r²SCAN+U+rVV10 predicts that T′-lanthanum cuprate has a cell volume V (14 atoms) of 199.5 Å³ and a volume per atom of 14.25 Å³. PBE predicts that Co2 Cu4 Pd1 Pt1 (P4mm, tetragonal) has a cell volume V of 101.7 Å³, a number of formula units Z of 1 and a volume per atom of 12.72 Å³. SCAN gives Ge3 V5 (I4/mcm, tetragonal) a cell volume V (Z = 4) of 433.9 Å³ and a volume per atom of 13.56 Å³. r2SCAN predicts that C3 Hf1 Ti2 (P-3m1, trigonal) has a cell volume V of 65.63 Å³ and a number of atoms in the cell of 6. PET-OMat-S (machine-learned potential) gives rock-salt neptunium monosulfide a cell volume V of 166.7 Å³ and a number of atoms in the cell of 8. r²SCAN-L predicts that ordered InP₀.₂As₀.₈ (I4/mmm, tetragonal) has a cell volume V (20 atoms) of 456.1 Å³ and a volume per atom of 22.81 Å³. r2SCAN predicts that Al2 Y1 (I4/mmm, tetragonal) has a cell volume V (Z = 2) of 125.7 Å³. r²SCAN+rVV10 gives MgB₇ (magnesium heptaboride) (Imma, orthorhombic) a cell volume V (64 atoms) of 502.4 Å³. r2SCAN gives In1 O6 V3 (R3, rhombohedral) a cell volume V (hexagonal axes) of 322.3 Å³, a number of atoms in the cell of 30 and a volume per atom of 10.74 Å³. r²SCAN+rVV10 predicts that Br1 F5 Rb1 Ru1 (P-1, triclinic) has a cell volume V (Z = 2) of 293.1 Å³. rVV10 gives Bi4 S3 Te3 (C2/m, monoclinic) a cell volume V of 645.7 Å³, a number of formula units Z of 2 and a volume per atom of 32.29 Å³. MACE-MPA-0 (machine-learned potential) gives Co1 F4 Mn1 (Cmm2, orthorhombic) a cell volume V of 159.8 Å³, a number of atoms in the cell of 12 and a volume per atom of 13.32 Å³. PBE gives B1 cadmium selenide a cell volume V (Z = 4) of 188.0 Å³. r2SCAN predicts that LiH (Fm-3m) has a cell volume V (8 atoms) of 64.24 Å³. AM05 predicts that Ag1 F6 Rb1 Ti1 (P312, trigonal) has a cell volume V (9 atoms) of 173.5 Å³ and a volume per atom of 19.28 Å³. PBE predicts that In2TeSe (P4/mmm) has a cell volume V of 114.6 Å³ and a number of atoms in the cell of 4.